Simulation summary

Q: What does r²SCAN+rVV10 give for melt-quenched amorphous Si₀.₄₉C₀.₂₃N₀.₁₉H₀.₀₉ (2.643 g/cm3) (remark: a learned potential made the glass)?
A: The vibrational entropy at room temperature is 1.31 k_B per atom and the zero-point energy per atom is 109 meV per atom.

Task: estimate the r²SCAN+rVV10 result for melt-quenched amorphous Ga₂O₃-ZnO (33.3 mol% Ga₂O₃, balance ZnO) (remark: a learned potential made the glass).
Answer: vibrational entropy at room temperature 2.56 k_B per atom and zero-point energy per atom 65.0 meV per atom

Q: What does r²SCAN+rVV10 give for melt-quenched amorphous TiO₂-SiO₂-La₂O₃-HfO₂ (21.5 mol% SiO₂, 7.5 mol% La₂O₃ and 6.5 mol% HfO₂, balance TiO₂) (remark: a learned potential made the glass)?
A: The vibrational entropy at room temperature is 2.10 k_B per atom and the zero-point energy per atom is 78.2 meV per atom.

Q: What does r²SCAN+rVV10 give for melt-quenched amorphous Si₀.₆₂B₀.₂₇Ba₀.₁₁OxNy (N/(N+O) = 0.19) (remark: a learned potential made the glass)?
A: The vibrational entropy at room temperature is 1.78 k_B per atom and the zero-point energy per atom is 107 meV per atom.

Task: estimate the r²SCAN+rVV10 result for melt-quenched amorphous Zr₀.₄₅Sr₀.₃₃Al₀.₁₇La₀.₀₅OxNy (N/(N+O) = 0.38) (remark: a learned potential made the glass).
Answer: vibrational entropy at room temperature 2.59 k_B per atom and zero-point energy per atom 64.6 meV per atom

Task: estimate the r²SCAN+rVV10 result for melt-quenched amorphous Al₂O₃-CaO (34.2 mol% Al₂O₃, balance CaO) (remark: a learned potential made the glass).
Answer: vibrational entropy at room temperature 2.12 k_B per atom and zero-point energy per atom 76.0 meV per atom

Q: What does r²SCAN+rVV10 give for amorphous As22Te78 (remark: a learned potential made the glass)?
A: The vibrational entropy at room temperature is 5.98 k_B per atom and the zero-point energy per atom is 18.2 meV per atom.

Q: What does r²SCAN+rVV10 give for amorphous Si30Zr27Hf24Al19 oxynitride with 31% N (remark: a learned potential made the glass)?
A: The vibrational entropy at room temperature is 1.96 k_B per atom and the zero-point energy per atom is 84.1 meV per atom.